{"formula": "N2 Ti3", "sg": "R-3c", "xc": "r2SCAN", "DOS near E_F (about ±0.2 eV) [states/eV per atom]": 0.407}
{"formula": "molybdenum(III) sulfide", "sg": "P21/m", "xc": "optB86b-vdW", "remark": "doubtful: the average over energy may be far from the value at the Fermi level itself, and can even change the other way", "DOS near E_F (about ±0.2 eV) [states/eV per atom]": 0.446}